When monoclinic ordered SnHg₀.₅Zn₀.₅S₂ [Cm, no. 8] is calculated with hybrid DFT (HSE06), the average distance from the Sn site to its 4 nearest neighbors is 2.843 angstrom.